tetragonal BeZnSn2As4 in I-4, no. 82 was studied in r2SCAN meta-GGA, where its unit cell volume (Z = 2) equals 379.4 Å³ and its volume per atom equals 23.71 Å³.